Calculated properties

Formula & Space group & Theory & Result \\
\hline
LaYP2 & P4/mmm & DFT (LDA) & volume of the conventional unit cell (Z = 1) 95.58 Å³ \\
Sc2RuCo & Fm-3m & SOGGA11 & volume of the conventional unit cell (16 atoms) 263.9 Å³ \\
Cs$_3$Tb$_2$Br$_9$ & No. 167 & r2SCAN+rVV10 & volume of the conventional unit cell (hexagonal axes, Z = 6) 3037 Å³; volume per atom 36.16 Å³ \\
Ga$_5$As$_2$Sb$_3$ & No. 160 & r2SCAN+SOC & volume of the conventional unit cell (hexagonal axes) 792.3 Å³; number of atoms in the cell 30; volume per atom 26.41 Å³ \\
MgRh$_4$ZnGa$_2$ & No. 119 & DFT-PBEsol & volume of the conventional unit cell 432.2 Å³; number of atoms in the cell 32 \\
RbCu$_2$TaS$_4$ & No. 40 & DFT-HSE06 & volume of the conventional unit cell 815.7 Å³; number of formula units Z 4 \\
Mg$_2$Ni$_{10}$As$_3$P & No. 5 & CHGNet 0.3.0 (machine-learned potential) & volume of the conventional unit cell (32 atoms) 417.9 Å³ \\
Hg$_2$ZnS$_3$ & No. 44 & r2SCAN+rVV10 & volume of the conventional unit cell 279.2 Å³; number of atoms in the cell 12 \\